{"formula": "Ga2Al2PAs3", "sg": "P3m1, #156", "xc": "DFT-PBEsol", "unit cell volume [Å³]": 176.9, "number of atoms in the cell": 8, "volume per atom [Å³]": 22.11}